First-principles data

[r2SCAN+rVV10] Ta(110)/BeO(11-20) interface (remark: this method failed a lab check: work of separation): ideal work of separation = 1.34 J/m2
[r2SCAN+rVV10] InP(110)/rhombohedral BaTiO3(11-20) interface: ideal work of separation = 1.12 J/m2, minimum interfacial distance = 2.22 angstrom, interfacial dipole energy = 1.63 eV
[r2SCAN+rVV10] Ti2AlC(0001)/AlAs(110) interface, coincidence cell 3 (remark: this method failed a lab check: work of separation): ideal work of separation = 2.91 J/m2
[r2SCAN+rVV10] ZrRu(111)/rhombohedral Al2O3(0001) interface (remark: this method failed a lab check: work of separation): ideal work of separation = 3.50 J/m2
[r2SCAN+rVV10] In(101)/YH2(110) interface, coincidence cell 3: ideal work of separation = 1.38 J/m2, minimum interfacial distance = 3.18 angstrom, contact potential Vc = 2.25 eV
[r2SCAN+rVV10] Mo3Si(100)/Ba2ZrS4(001) interface (remark: this method failed a lab check: work of separation): ideal work of separation = 1.75 J/m2
[r2SCAN+rVV10] P4/mmm CoPt(001) on R-3m MgCN2(01-12) (remark: this method failed a lab check: work of separation): ideal work of separation = 0.879 J/m2
[r2SCAN+rVV10] F-43m SiGe(110) on I-42d CuGaSe2(110): work of separation W_sep = 1.83 J/m2, minimum distance across the interface = 2.31 angstrom
[r2SCAN+rVV10] TaO2(101)/Xe(111) interface (remark: this method failed a lab check: work of separation): ideal work of separation = 0.241 J/m2
[r2SCAN+rVV10] ZrCoBi(110)/GdAlO3(001) interface: ideal work of separation = 1.51 J/m2, minimum interfacial distance = 1.90 angstrom, interfacial dipole energy = -0.03 eV
[r2SCAN+rVV10] Ta(110)/SrHfO3(001) interface (remark: this method failed a lab check: work of separation): ideal work of separation = 2.15 J/m2
[r2SCAN+rVV10] RbI(100)/Bi2Se3(0001) interface: ideal work of separation = 0.22 J/m2, minimum interfacial distance = 3.71 angstrom, interfacial dipole energy = -0.20 eV
[r2SCAN+rVV10] Ba2PbO4(101)/BaTiF6(11-20) interface: ideal work of separation = 0.624 J/m2, minimum interfacial distance = 2.44 angstrom, interfacial dipole energy = -0.786 eV
[r2SCAN+rVV10] IrO2(110)/RbCl(100) interface (remark: this method failed a lab check: work of separation): ideal work of separation = 0.739 J/m2
[r2SCAN+rVV10] PbBi2S4(001)/BaSnO3(110) interface: ideal work of separation = 1.16 J/m2, minimum interfacial distance = 2.19 angstrom
[r2SCAN+rVV10] CoSi(110)/Gd2O3(110) interface (remark: this method failed a lab check: work of separation): ideal work of separation = 1.45 J/m2